DFT results

formula & space group & system & method & result \\
\hline
orthorhombic Rb₃AlAs₂ & No. 72 & - & r2SCAN+rVV10 shifted to the HSE06 gap & refractive index at 589 nm (along a) 3.03; refractive index at 589 nm (along b) 2.85; refractive index at 589 nm (along c) 2.86 \\
triclinic KNa₂P₃O₉ & No. 2 & point defect Cl(O), 2i site, fractional coordinates 0.39, 0.11, 0.23, growth regime where this defect forms most readily & r2SCAN with HSE06 band edges & formation energy with Fermi level in mid gap 1.66 eV \\
EuMn(CO3)2 & R-3 & - & r2SCAN+U shifted to the HSE06 gap & refractive index at 589 nm (across c) 1.84; refractive index at 589 nm (along c) 1.67 \\
Ag2ZnGeS4 & Pc & on the lattice of Ag2ZnSiS4 & r2SCAN meta-GGA & static dielectric constant 8.7 \\
triclinic ZnInAlTe₂Se₂ & No. 1 & - & r2SCAN+rVV10 and r2SCAN & strongest Raman line 120 cm-1; strongest Raman line percent of area 53; strongest Raman line efficiency 6400 ×10⁻⁹ per cm per sr; total Raman efficiency 12000 ×10⁻⁹ per cm per sr; mean electronic permittivity 7.31 \\
monoclinic SrGeS₂ & No. 6 & - & DFT-LDA & volume 21.8 Å³ per atom \\
orthorhombic Pd₃Sn & No. 59 & - & r2SCAN meta-GGA & states at Fermi level with spin-orbit coupling 0.37 per eV per atom \\
triclinic La₂Cu₂O₅ & No. 2 & - & r2SCAN meta-GGA & shear modulus 61.8 GPa; Young's modulus 162 GPa; Poisson ratio 0.31; density 6.93 g/cm³; hydrostatic bulk modulus 143 GPa; universal anisotropy index 0.21 \\